{"formula": "KSrI3", "sg": "Cmcm", "xc": "PBEsol", "volume of the conventional unit cell (20 atoms) [Å³]": 843.8, "volume per atom [Å³]": 42.19}
{"formula": "triclinic Bi1 O4 Zr1", "sg": "P-1", "xc": "r2SCAN", "volume of the conventional unit cell (Z = 4) [Å³]": 318.5}
{"formula": "tetragonal K1 Mn1 Sb1", "sg": "P4/nmm", "xc": "r2SCAN+rVV10", "volume of the conventional unit cell (6 atoms) [Å³]": 173.6, "volume per atom [Å³]": 28.93}
{"formula": "TlHHfF6", "sg": "P1", "xc": "SevenNet-0 (machine-learned potential)", "volume of the conventional unit cell [Å³]": 166.1, "number of formula units Z": 1}
{"formula": "NbV3Pd8", "sg": "C2/m", "xc": "PBEsol", "volume of the conventional unit cell [Å³]": 341.1, "number of atoms in the cell": 24}
{"formula": "C15 TaV2", "sg": "Fd-3m", "xc": "revPBE+D3", "volume of the conventional unit cell (24 atoms) [Å³]": 343.7, "volume per atom [Å³]": 14.32}
{"formula": "hexagonal In3 Rh1 Sc3 Sn2", "sg": "P-62m", "xc": "r2SCAN", "volume of the conventional unit cell [Å³]": 197.2, "number of formula units Z": 1}
{"formula": "NaLaTi2O6", "sg": "Fm-3m", "xc": "r2SCAN", "volume of the conventional unit cell [Å³]": 465.4, "number of formula units Z": 4}